{"formula": "zinc-blende BeTe", "case": "F atom occupying a Te lattice site", "xc": "r2SCAN with HSE06 band edges", "emission width at 300 K (hole capture at charge 0) [eV]": 0.37}